{"formula": "gray selenium", "xc": "r2SCAN+D3(BJ)", "unit cell volume [Å³]": 81.02, "number of atoms in the cell": 3}
{"formula": "LiFeF4", "sg": "I-4", "xc": "r2SCAN+U", "unit cell volume (12 atoms) [Å³]": 290.3, "volume per atom [Å³]": 24.19}
{"formula": "hcp platinum", "sg": "P6₃/mmc", "xc": "MACE-MPA-0 (machine-learned potential)", "unit cell volume [Å³]": 31.75, "number of atoms in the cell": 2}
{"formula": "Ta₂Nb", "sg": "I4/mmm", "xc": "MACE-MPA-0 (machine-learned potential)", "unit cell volume (Z = 2) [Å³]": 109.7}
{"formula": "AuNO3", "sg": "Cmcm", "xc": "DFT-r2SCAN", "unit cell volume (20 atoms) [Å³]": 317.8}
{"formula": "Mg₃TeSe₂", "sg": "Immm", "xc": "PET-OMat-S (machine-learned potential)", "unit cell volume (12 atoms) [Å³]": 274.1}
{"formula": "ZnBi₂O₄", "sg": "C2/m", "xc": "r2SCAN+rVV10", "remark": "doubtful: it relaxed to a cell whose proportions differ from the given one's by over 8%", "unit cell volume [Å³]": 203.2, "number of formula units Z": 2, "volume per atom [Å³]": 14.52}
{"formula": "orthorhombic tridymite (SiO2)", "sg": "C2221", "xc": "BKS (force field)", "unit cell volume [Å³]": 355.4, "number of atoms in the cell": 24}